Calculated properties

- monoclinic Mg2Ge3O8 (C2/m), positive charge carriers (holes): r2SCAN + spin-orbit coupling thermopower at 900 K for a doping level of 1e+18 cm⁻³ 887 μV/K, thermopower at 900 K for a doping level of 1e+19 cm⁻³ 688 μV/K, thermopower at 900 K for a doping level of 1e+20 cm⁻³ 490 μV/K, thermopower at 900 K for a doping level of 1e+21 cm⁻³ 291 μV/K